r2SCAN meta-GGA gives Sc4V2In3N3 in C2/c, monoclinic an electrons per atom (filled shells, In 5p) of 2.3, a band centre from the Fermi level (filled shells, In 5p) of -2.71 eV, an electrons per atom (filled shells, N 2p) of 4.2 and a band centre from the Fermi level (filled shells, N 2p) of -4.64 eV.

r2SCAN+rVV10 gives In2UI4Cl2 in C2/m, monoclinic an electrons per atom (filled shells, In 5s) of 2.0, a band centre from the valence band top (filled shells, In 5s) of -2.99 eV, an electrons per atom (filled shells, In 5p) of 0.9, an electrons per atom (filled shells, U 6d) of 2.3, an electrons per atom (filled shells, U 5f) of 2.9 and a band centre from the valence band top (filled shells, U 5f) of -0.76 eV.